First-principles data

Task: estimate the DFT-HSE06 result for BeMg4Se2Te3 [No. 44].
Answer: cell volume (20 atoms) 565.8 Å³ and volume per atom 28.29 Å³

Q: What does PBE+U give for SrLa3Co2O8 [Cm]?
A: The cell volume (28 atoms) is 379.4 Å³.

Task: estimate the r²SCAN+D4 result for CuGa2F7 [C2/c].
Answer: cell volume (40 atoms) 491.6 Å³ and volume per atom 12.29 Å³

Task: estimate the EAM (force field) result for W4Ti [No. 166].
Answer: cell volume (hexagonal axes, Z = 3) 243.8 Å³

Q: What does DFT-PBEsol give for Sn2AuAg [No. 58]?
A: The cell volume is 179.7 Å³ and the number of atoms in the cell is 8.

Q: What does WC give for HgLi2GeS2Te2 [No. 42]?
A: The cell volume is 801.7 Å³ and the number of formula units Z is 4.

Q: What does SevenNet-0 (machine-learned potential) give for Ca3SbIBr2 [No. 123]?
A: The cell volume (Z = 1) is 243.6 Å³.

Task: estimate the SCAN result for Al4NPAs2 [P-4m2].
Answer: cell volume 146.3 Å³ and number of atoms in the cell 8